{"compound": "intermetallic Sr5Sn2", "space_group": "C2/c", "method": "r²SCAN", "bulk modulus [GPa]": 21}
{"compound": "Bi1 La4 Se2 Si1", "space_group": "P2/m", "method": "r2SCAN+rVV10", "bulk modulus [GPa]": 63}